First-principles data

Compound, Space group, Functional, Remark, Result
MgGa₂, #189, PBEsol, -, conventional cell volume (6 atoms) 111.1 Å³; volume per atom 18.51 Å³
RhSi₂, #225, r2SCAN, -, conventional cell volume (Z = 4) 179.6 Å³
Ti5MoIr6, Pm, PET-OMAD-S (machine-learned potential), -, conventional cell volume (Z = 1) 175.6 Å³; volume per atom 14.63 Å³
Hf4N3, C2/m, PBEsol, -, conventional cell volume 181.8 Å³; number of atoms in the cell 14
Ge₃Si₃N₈, #44, PET-OMAD-S (machine-learned potential), -, conventional cell volume (28 atoms) 254.8 Å³
Cu, Fm-3m, PBE, -, conventional cell volume (4 atoms) 47.98 Å³
InAlN₂, #166, PBEsol, -, conventional cell volume (hexagonal axes) 124.8 Å³; number of formula units Z 3
ZnCd3STe3, R3m, HSE06, -, conventional cell volume (hexagonal axes) 744.8 Å³; number of atoms in the cell 24; volume per atom 31.03 Å³
Ba2BiInS5, Cmc21, BLYP, -, conventional cell volume 1083 Å³; number of formula units Z 4
Sc₂RuIr, #225, r²SCAN+SOC, -, conventional cell volume 262.1 Å³; number of formula units Z 4
YBiSn₂O₇, #74, r²SCAN+rVV10, -, conventional cell volume (Z = 4) 576.0 Å³; volume per atom 13.09 Å³
rutile VO2, P42/mnm, SevenNet-0 (machine-learned potential), doubtful: it relaxed to a cell whose proportions differ from the given one's by over 8%, conventional cell volume 61.88 Å³; number of atoms in the cell 6; volume per atom 10.31 Å³
PdNi₃, #166, EAM (force field), -, conventional cell volume (hexagonal axes) 145.2 Å³; number of atoms in the cell 12
Ta₂Te, #164, PET-OMat-S (machine-learned potential), -, conventional cell volume (Z = 3) 183.4 Å³; volume per atom 20.38 Å³
Ti3SnO8, P2/m, HSE06, -, conventional cell volume 128.6 Å³; number of formula units Z 1
V2Ru3, I4/mmm, PET-OMat-S (machine-learned potential), -, conventional cell volume 138.5 Å³; number of atoms in the cell 10
C38-type manganese aluminum germanide, -, SevenNet-l3i5 (machine-learned potential), -, conventional cell volume (6 atoms) 89.62 Å³; volume per atom 14.94 Å³
C15 TaV₂, #227, PBE+D3, -, conventional cell volume (24 atoms) 349.7 Å³
CuAlGe₂P₄, #82, r²SCAN+rVV10, -, conventional cell volume (16 atoms) 308.5 Å³
TlCaCl3, Pm-3m, r2SCAN, -, conventional cell volume (Z = 1) 152.2 Å³
Nb₂IrAu, #123, r2SCAN, -, conventional cell volume 66.40 Å³; number of atoms in the cell 4
ZrAg2Sn, Fm-3m, PBEsol, -, conventional cell volume 307.6 Å³; number of formula units Z 4
Ag2CdPbO4, I-42m, PBEsol, -, conventional cell volume (Z = 2) 266.8 Å³; volume per atom 16.67 Å³
LaCu2Zn4, I4/mmm, r²SCAN+D3(BJ)+SOC, -, conventional cell volume 220.4 Å³; number of atoms in the cell 14